Simulation summary

DFT-LDA gives HfMnPtRh (space group F-43m, #216) a unit cell volume of 243.6 Å³, a number of atoms in the cell of 16 and a volume per atom of 15.23 Å³.

SCAN+rVV10 gives In$_2$Sb$_2$TeS$_3$Se$_2$ (space group Pm, #6) a unit cell volume of 281.5 Å³ and a number of formula units Z of 1.

r²SCAN gives HfTiSiN4 (space group P4122) a unit cell volume of 299.9 Å³ and a number of atoms in the cell of 28.

MACE-MPA-0 (machine-learned potential) predicts that Au$_9$Ag$_2$NiIn$_3$ (space group P3m1, #156) has a unit cell volume (15 atoms) of 309.0 Å³.

r²SCAN predicts that RuRhAl$_2$ (space group P4/mmm, #123) has a unit cell volume (Z = 1) of 52.83 Å³.

r²SCAN predicts that K$_2$AuIn (space group Cmcm, #63) has a unit cell volume of 587.0 Å³, a number of atoms in the cell of 16 and a volume per atom of 36.69 Å³.

GGA-PBEsol gives delta-titanium(II) hydride a unit cell volume (Z = 4) of 83.77 Å³.

OFR2 predicts that TmAu$_2$ (space group I4/mmm, #139) has a unit cell volume (6 atoms) of 117.5 Å³.

GGA-PBE gives Ag2Se7S11 (space group P1) a unit cell volume of 666.4 Å³ and a number of formula units Z of 1.

r²SCAN+rVV10 gives NaSbN$_2$ (space group Pna2$_1$, #33) a unit cell volume (Z = 4) of 246.4 Å³ and a volume per atom of 15.40 Å³.

r²SCAN-L gives BaSrMoWO$_8$ (space group I-4m2, #119) a unit cell volume of 432.8 Å³ and a number of atoms in the cell of 24.

CHGNet 0.3.0 (machine-learned potential) predicts that Ag$_2$SiS$_3$ (space group P2$_1$/c, #14) has a unit cell volume of 538.5 Å³ and a number of formula units Z of 4.

r²SCAN predicts that Pd3Te8 (space group R-3m) has a unit cell volume (hexagonal axes, 33 atoms) of 858.0 Å³ and a volume per atom of 26.00 Å³.

r²SCAN gives K2NiH5 (space group P4/mmm) a unit cell volume of 244.8 Å³ and a number of formula units Z of 2.

r²SCAN+rVV10 gives PtCuAl$_3$ (space group P3m1, #156) a unit cell volume (Z = 1) of 76.45 Å³ and a volume per atom of 15.29 Å³.

r²SCAN gives AgSn5Sb4 (space group I4/mmm) a unit cell volume (20 atoms) of 559.4 Å³.

r²SCAN predicts that PdCuZn (space group I4mm) has a unit cell volume (Z = 2) of 79.02 Å³ and a volume per atom of 13.17 Å³.

PBE0 gives LiMgVO$_4$ (space group I-4, #82) a unit cell volume of 183.8 Å³ and a number of formula units Z of 2.

GGA-PBEsol gives Sr$_2$ZnAl$_3$ (space group Cm, #8) a unit cell volume of 286.1 Å³ and a number of atoms in the cell of 12.

r²SCAN predicts that Ti$_3$B$_3$N (space group Cmcm, #63) has a unit cell volume (28 atoms) of 263.5 Å³.

SCAN gives VCl (space group Fm-3m) (remark: not the ground state) a unit cell volume of 149.2 Å³ and a number of atoms in the cell of 8.

GGA-PBEsol gives TaNbN$_2$ (space group P-6m2, #187) a unit cell volume (4 atoms) of 42.55 Å³ and a volume per atom of 10.64 Å³.

r²SCAN predicts that Li$_2$Mg$_2$P$_3$O$_9$N (space group P2$_1$3, #198) has a unit cell volume (68 atoms) of 755.5 Å³.

MS0 predicts that NaLiSn$_2$Br$_6$ (space group R3, #146) has a unit cell volume (hexagonal axes) of 947.4 Å³ and a number of formula units Z of 3.

vdW-DF2 gives SrCaSCl$_2$ (space group P2/m, #10) a unit cell volume of 290.1 Å³, a number of formula units Z of 2 and a volume per atom of 29.01 Å³.

GGA-PBE gives Nd$_2$Fe$_4$Co$_{13}$ (space group R3m, #160) a unit cell volume (hexagonal axes, Z = 3) of 751.3 Å³.

GFN1-xTB (tight binding) gives Si6C5Ge (space group P3m1) a unit cell volume of 160.7 Å³, a number of atoms in the cell of 12 and a volume per atom of 13.39 Å³.

r²SCAN predicts that LaGa$_2$(BO$_3$)$_3$ (space group P321, #150) has a unit cell volume of 152.2 Å³ and a number of atoms in the cell of 15.

GGA-PBE predicts that Li$_3$Si (space group Cm, #8) has a unit cell volume (Z = 8) of 511.0 Å³.

r²SCAN predicts that Ni4Zn3Ge (space group Fmmm) has a unit cell volume of 375.9 Å³, a number of atoms in the cell of 32 and a volume per atom of 11.75 Å³.

revPBE gives CHf$_2$O$_6$ (space group C2, #5) a unit cell volume of 256.0 Å³ and a number of atoms in the cell of 18.

PET-MAD (a learned potential that was trained on r²SCAN), at its own relaxed structure and not DFT's gives rock-salt rubidium bromide a unit cell volume (8 atoms) of 333.3 Å³.